First-principles data

compound; space group; functional; field gradient Vzz (Sr) [×10²¹ V/m²]; field gradient's asymmetry (Sr); quadrupole coupling size (Sr) [MHz]; highest NQR line (Sr) [MHz]; field gradient Vzz (Ga) [×10²¹ V/m²]; field gradient's asymmetry (Ga)
GaSiSr; P6̄m2; DFT (r2SCAN); 1.29; 0.00; 9.48; 1.58; 0.67; 0.00